Calculated properties

- K4MgN8U3 (R-3m): r2SCAN + SOC energy separation of the spin-split valence bands 0.00 meV, k-linear spin-splitting coefficient of the valence band 0.00 eV Å, conduction-band spin splitting 0.00 meV, CB spin-splitting coefficient α 0.00 eV Å
- Bi2Cs3LaO6 (P-3m1): r2SCAN + SOC energy separation of the spin-split valence bands 0.00 meV, k-linear spin-splitting coefficient of the valence band 0.00 eV Å, conduction-band spin splitting 0.00 meV, CB spin-splitting coefficient α 0.00 eV Å